First-principles data

compound & symmetry & case & theory & surface ionisation energy [eV] \\
\hline
C2H10AlB5N2O10 & Pc & (010) surface, ending in H (out of OH) over O (out of OH) and H, from the bulk band edges & HSE06 & 8.37 \\